Task: estimate the r2SCAN result for SrPd2As2 (I4/mmm).
Answer: reflectance at 450 nm 37 %, reflectance at 550 nm 48 %, reflectance at 633 nm 50 % and reflectance at 650 nm 52 %

Q: What does r2SCAN give for orthorhombic La6In5Sb (Immm, orthorhombic)?
A: The ρλ along the worst axis is 24.0 ×10⁻¹⁶ Ω m².

Q: What does r2SCANh give for orthorhombic Mg3MoN4 (Pmn2_1, orthorhombic)?
A: The magnetic moment per atom is 0.0 μB/atom.

Task: estimate the r2SCAN result for monoclinic TlCu2O4 (C2/c, monoclinic).
Answer: electron effective mass along an axis tilted 3 degrees from [10−1] 0.68 m_0, electron effective mass along [010] 0.71 m_0 and me* (22° from c*) 3.9 m_0

Task: estimate the PBEsol result for triclinic La2AgAuO4 (P-1, triclinic) (+1% uniaxial deformation along [010]).
Answer: CBM effective mass 0.55 m_0

Task: estimate the r2SCAN result for CaMg2Ag2Sn2 (R-3m).
Answer: B0 50 GPa

Task: estimate the r2SCAN shifted to the HSE06 gap result for orthorhombic Sr2InZrS5 (Cmc2_1, orthorhombic).
Answer: theoretical optical absorption onset relative to Eg 0.16 eV, direct absorption onset at α = 10 μm⁻¹ 0.86 eV and ideal solar conversion efficiency of a 0.5 micron thick PV cell without phonon-assisted absorption 16.0 %

Task: estimate the r2SCAN result for rhombohedral CaCdAsH (R-3m, rhombohedral).
Answer: theoretical Eg (direct) 1.66 eV

Task: estimate the r2SCAN with HSE06 band edges result for Mg on Al's site in BaAl4S7 (Pmn21) (site 4b at 0.25 0.18 0.42, in the growth that favours it most) (remark: further charges may be stable).
Answer: formation energy with the Fermi level at midgap 0.35 eV

Q: What does r2SCAN+rVV10 give for triclinic C15H18ClNO2 (P-1, triclinic)?
A: The energy above the convex hull is 168 meV/atom, the cohesive energy (E_coh) is 4.79 eV/atom and the theoretical density is 1.42 g/cm³.

Q: What does r2SCAN give for tetragonal Sc4AgAu5 (P4/mmm, tetragonal)?
A: The spectral width of the hyperbolic regime is 0.00 eV and the ⟨ε2^inter⟩ (800–2500 nm) is 26.

Task: estimate the r2SCAN result for monoclinic Ba2AcIrO6 (C2/m, monoclinic).
Answer: average volume of barium atoms by Bader partitioning 24.0 Å3, average volume of actinium atoms by Bader partitioning 20.3 Å3, average volume of iridium atoms by Bader partitioning 11.3 Å3 and average volume of oxygen atoms by Bader partitioning 14.0 Å3

Q: What does a dielectric-dependent hybrid with spin–orbit coupling give for the β-Al0.5In0.25Ga1.25O3/β-Ga1.5Al0.5O3 heterojunction, pseudomorphic on β-Ga2O3(−201) (remark: this method failed a lab check: barrier for holes)?
A: The VBO (β-Al0.5In0.25Ga1.25O3 − β-Ga1.5Al0.5O3) is 0.164 eV.

Q: What does r2SCAN give for CaLaIr4Si4 (P4/mmm)?
A: The calcium 3d density of states at the Fermi energy per eV per calcium atom is 0.29, the lanthanum 5d density of states at the Fermi energy per eV per lanthanum atom is 0.66, the lanthanum 4f density of states at the Fermi energy per eV per lanthanum atom is 0.073, the iridium 5d density of states at the Fermi energy per eV per iridium atom is 0.22 and the silicon 3p density of states at the Fermi energy per eV per silicon atom is 0.17.

Q: What does r2SCAN+rVV10 give for orthorhombic Tl2TcOF5 (Fmm2, orthorhombic)?
A: The heat of formation is -2.1 eV/atom.

Q: What does SG4 give for hexagonal KTaSe2 (P6_3/mmc, hexagonal)?
A: The atomic volume is 22 Å³/atom.

Q: What does r2SCAN+rVV10 give for trigonal Cu3Ga2P4 (P3m1, trigonal)?
A: The theoretical density is 4.98 g/cm³, the formation energy with respect to competing phases is 39 meV/atom, the cohesive energy (E_coh) is 3.89 eV/atom and the total DOS at the Fermi energy is 0.23 per eV per atom.

In experiments on FeBr2 (P-3m1), the density is 4.6 g/cm³.
Task: estimate the r2SCAN+U+rVV10 result for FeBr2 (Ibam).
Answer: energy above the convex hull 99 meV/atom and theoretical density 4.09 g/cm³

Q: What does BEEF-vdW give for rhombohedral CrMoGe2O4 (R-3m, rhombohedral) (superlattice period 1 + 1) (remark: doubtful: it includes the strain energy of another functional's geometry)?
A: The heat of formation is -1.3 eV/atom.

Q: What does r2SCAN+rVV10 give for triclinic C6H8BaN6O8 (P-1, triclinic)?
A: The heat of formation is -1.0 eV/atom.

Q: What does r2SCAN give for AuInO2 (R-3m)?
A: The elastic constant C11 is 185 GPa, the elastic constant C12 is 82.2 GPa, the elastic constant C13 is 113 GPa, the elastic constant C33 is 351 GPa, the elastic constant C44 is 15.6 GPa and the elastic constant C14 is 1.1 GPa.

Q: What does DD-RSH-CAM give for a S-site vacancy (VS) in orthorhombic MgHg2S3 (Cmc2_1, orthorhombic) (crystallographic site 8b, atomic coordinates (0.16, 0.33, 0.88))?
A: The (2+/0) thermodynamic transition level above the valence band edge is 1.48 eV and the (2+/0) thermodynamic transition level below the conduction band edge is 0.72 eV.

Q: What does r2SCAN+U give for triclinic Na4CuMo3O12 (P-1, triclinic)?
A: The mean Bader charge on sodium atoms is 0.90 e, the mean Bader charge on copper atoms is 1.31 e, the mean Bader charge on molybdenum atoms is 2.75 e and the mean Bader charge on oxygen atoms is -1.10 e.

Q: What does r2SCAN+rVV10 give for triclinic C9H4Cl3IO (P-1, triclinic)?
A: The elastic constant C45 is 1.2 GPa, the elastic constant C46 is -3.6 GPa and the elastic constant C56 is -0.8 GPa.